Calculated properties

r2SCAN, of the electrons alone, at long wavelengths run on monoclinic NaBe2F5 in C2 finished: birefringence = 0.010, refractive index = 1.322